Calculated properties

Task: estimate the r²SCAN result for Ba5GeN2 (space group P-62c).
Answer: conventional cell volume 1609 Å³, number of formula units Z 6 and volume per atom 33.53 Å³

Task: estimate the PET-OMat-S (machine-learned potential) result for CaHfNi2C2 (space group P-4m2).
Answer: conventional cell volume (Z = 1) 87.28 Å³

Q: What does r²SCAN give for NaSrCa2Nb4O12 (space group Pm)?
A: The conventional cell volume (Z = 1) is 247.0 Å³ and the volume per atom is 12.35 Å³.

Task: estimate the r²SCAN result for SrCaAg2P2 (space group P-3m1).
Answer: conventional cell volume 132.4 Å³, number of atoms in the cell 6 and volume per atom 22.07 Å³

Q: What does GGA-PBEsol give for HgCd4Se2Te3 (space group R3m)?
A: The conventional cell volume (hexagonal axes, 30 atoms) is 955.9 Å³.

Task: estimate the r²SCAN result for RaSrSTe (space group R3m).
Answer: conventional cell volume (hexagonal axes, 12 atoms) 442.5 Å³

Q: What does HSE give for Ba2NH (space group R-3m)?
A: The conventional cell volume (hexagonal axes, 12 atoms) is 287.5 Å³.

Q: What does r2SCAN+D3 give for LaRhO3 (space group Pnma)?
A: The conventional cell volume (20 atoms) is 248.4 Å³.

Q: What does GGA-PBEsol give for In2GaAl3Sb3As3 (space group Cm)?
A: The conventional cell volume (Z = 2) is 661.7 Å³.

Task: estimate the r2SCAN+D4 result for AlSiTe (space group R-3m).
Answer: conventional cell volume (hexagonal axes, 18 atoms) 490.9 Å³

Task: estimate the r²SCAN result for KPb2BiSe2S2 (space group R-3m).
Answer: conventional cell volume (hexagonal axes, 24 atoms) 694.3 Å³

Task: estimate the r²SCAN result for Zr3Al3C5 (space group P63/mmc).
Answer: conventional cell volume 268.3 Å³ and number of atoms in the cell 22

Q: What does PET-OMat-S (machine-learned potential) give for GaAlAsBi (space group R3m)?
A: The conventional cell volume (hexagonal axes) is 682.7 Å³ and the number of formula units Z is 6.

Task: estimate the GGA-PBEsol result for SiGe (space group Pmma).
Answer: conventional cell volume 85.77 Å³, number of formula units Z 2 and volume per atom 21.44 Å³

Task: estimate the SOGGA result for CuIn2BiSe2 (space group I-4m2).
Answer: conventional cell volume (12 atoms) 334.9 Å³ and volume per atom 27.91 Å³

Task: estimate the r²SCAN result for rutile RhO2.
Answer: conventional cell volume (Z = 2) 62.28 Å³